Calculated properties

DFT (r2SCAN) gives Na$_{3}$POS$_{3}$ (space group Cmc2$_{1}$, no. 36) an energy above hull of 0.0 meV/atom, a cohesive energy of 3.70 eV/atom and a density of 2.17 g/cm³.
Experiment gives K0.5Na0.5NbO3 (alloy, monoclinic perovskite) a density of 4.54 g/cm³ (ceramic, X-ray density, X-ray diffraction). DFT (r2SCAN) predicts that KNaNb2O6 (space group Pm) has an energy above hull of 12 meV/atom, a cohesive energy of 5.93 eV/atom and a density of 4.49 g/cm³.
DFT (r2SCAN) predicts that TiAs$_{2}$O$_{7}$ (space group P2$_{1}$/c, no. 14) has an energy above hull of 0.0 meV/atom, a cohesive energy of 4.93 eV/atom and a density of 3.75 g/cm³.
DFT (r2SCAN) predicts that Sr2Bi4Ti5O18 (space group P1) has an energy above hull of 3 meV/atom, a cohesive energy of 5.70 eV/atom, a density of 6.94 g/cm³ and a formation energy with spin-orbit coupling of -2.622 eV/atom.